First-principles data

## 2D heterostructure MgI2/InSe
HSE06 with r2SCAN's spin-orbit shift results
theoretical lower sheet's gap: 2.39 eV
theoretical upper sheet's gap: 4.25 eV

## 2D heterostructure PtTe2/HgI2
HSE06 with r2SCAN's spin-orbit shift results
theoretical lower sheet's gap: 2.56 eV
theoretical upper sheet's gap: 0.646 eV

## 2D heterostructure WSeS/HfS2
HSE06 with r2SCAN's spin-orbit shift results
theoretical lower sheet's gap: 2.01 eV
theoretical upper sheet's gap: 1.90 eV

## 2D heterostructure TiNBr/GaTe
HSE06 with r2SCAN's spin-orbit shift results
remark: unreliable, as it has next to no gap
theoretical lower sheet's gap: 2.105 eV
theoretical upper sheet's gap: 1.597 eV